{"compound": "B3 BeS", "method": "HSE06@PBE", "calculated smallest direct gap [eV]": 6.830}
{"compound": "cubic intermetallic PtHgIn", "space_group": "F-43m, #216", "method": "DFT-r2SCAN", "density [g/cm³]": 12.85, "energy above competing phases [meV/atom]": 108, "cohesive energy [eV/atom]": 3.16, "states at Fermi level [per eV per atom]": 0.39}
{"compound": "SrHg2GeF6", "space_group": "Fm-3m", "method": "DFT-r2SCAN", "net moment [μB per atom]": 0.00}
{"compound": "fcc ScH2", "method": "phonons alone in PBEsol, at 300 K", "mean free path of electrons at 300 K [nm]": 11.6}
{"compound": "monoclinic SbFeO2F2", "space_group": "C2/c, #15", "method": "DFT-PBEsol", "largest spin moment on one atom [μB]": 3.720}
{"compound": "orthorhombic intermetallic Y3Mg3Co4", "space_group": "Amm2, #38", "method": "DFT-r2SCAN", "density [g/cm³]": 4.70, "cohesive energy [eV/atom]": 3.70}
{"compound": "monoclinic PbSn3O8 (lead tin oxide)", "space_group": "P2_1/c, #14", "method": "r2SCAN+rVV10", "energy of formation [eV per atom]": -1.71}
{"compound": "Al(SCN)S", "space_group": "C2/m", "method": "r2SCAN+rVV10", "density [g/cm³]": 2.00, "cohesive energy [eV/atom]": 4.95}
{"compound": "BaCO3", "space_group": "P213", "method": "DFT-PBE", "density [g/cm³]": 4.06, "energy above competing phases [meV/atom]": 63, "cohesive energy [eV/atom]": 6.05, "observed": "BaCO3 (Pnma): density 4.3 g/cm³ (288 K)"}
{"compound": "orthorhombic ordered PbBr0.5Cl1.5", "space_group": "Pmn2_1, #31", "method": "r2SCAN+rVV10", "energy of formation [eV per atom]": -1.37}
{"compound": "monoclinic KLiYF5 (potassium lithium yttrium fluoride)", "space_group": "P2_1/c, #14", "method": "DFT-r2SCAN", "density [g/cm³]": 3.52, "energy above competing phases [meV/atom]": -2, "cohesive energy [eV/atom]": 5.18}
{"compound": "trigonal NiFe3F8 (nickel iron fluoride)", "space_group": "P-3m1, #164", "method": "r2SCAN+U", "energy of formation [eV per atom]": -2.40}
{"compound": "Ba2CdBeTe4", "space_group": "I-42m", "method": "DFT-HSE06", "calculated least direct gap [eV]": 1.64}
{"compound": "rhombohedral MgSn2WO6 (magnesium tin tungsten oxide)", "space_group": "R3, #146", "method": "r2SCAN with independent particles and HSE06's gap, where absorption reaches 1 per μm", "remark": "by direct transitions alone, 0.74 eV above the indirect gap", "photon energy at which absorption reaches 1 per μm [eV]": 2.76}
{"compound": "Ti2Sn3S10", "space_group": "C2/m", "system": "sheet, 2 layers", "method": "PBE+D3(BJ)", "cleavage energy [J/m²]": 0.39}
{"compound": "orthorhombic Th2BeAl2Si (thorium beryllium aluminum silicide)", "space_group": "Imm2, #44", "method": "phonons alone in r2SCAN, at 300 K", "mean free path of electrons at 300 K in r2SCAN [nm]": 20.4}
{"compound": "CaAl2Si2-type BaCd2As2", "method": "PET-OMAD-S (machine-learned potential)", "volume [Å³ per atom]": 26.8}
{"compound": "trigonal MnCoAs2 (manganese cobalt arsenide)", "space_group": "P-3m1, #164", "method": "DFT-r2SCAN", "largest atomic moment [μB]": 3.74, "magnetisation [T]": 0.81, "size of the spin polarisation at Fermi level [%]": 51, "lead of parallel spins over the best other order [meV per magnetic atom]": 52}
{"compound": "tetragonal YCuC (yttrium copper carbide)", "space_group": "P4_2/mmc, #131", "method": "DFT-r2SCAN", "density [g/cm³]": 5.76, "energy above competing phases [meV/atom]": 96, "cohesive energy [eV/atom]": 5.48, "states at Fermi level [per eV per atom]": 0.13}
{"compound": "monoclinic Li5Ni3O8 (lithium nickel oxide)", "space_group": "P2/m, #10", "method": "DFT-r2SCAN", "density [g/cm³]": 4.47, "energy above competing phases [meV/atom]": 44, "cohesive energy [eV/atom]": 4.38, "states at Fermi level [per eV per atom]": 0.03}
{"compound": "brezinaite (Cr3S4)", "space_group": "C2/m, #12", "method": "DFT-PBE", "largest atomic moment [μB]": 2.83, "magnetisation [T]": 0.00, "size of the spin polarisation at Fermi level [%]": 0.0, "lead of parallel spins over the best other order [meV per magnetic atom]": -104, "observed": "ordered moment 2.3 μB (monoclinic, for Cr, neutron diffraction)"}
{"compound": "cubic Mg2PtSb (magnesium platinum antimonide)", "space_group": "F-43m, #216", "method": "DFT-r2SCAN", "calculated band gap [eV]": 0.00}
{"compound": "cubic NaReO3 (sodium rhenium oxide)", "space_group": "Pm-3m, #221", "method": "DFT-r2SCAN", "energy of formation [eV per atom]": -1.85}
{"compound": "orthorhombic Rb2AgNbSe4 (rubidium silver niobium selenide)", "space_group": "Fddd, #70", "method": "DFT-HSE06", "calculated least direct gap [eV]": 2.65}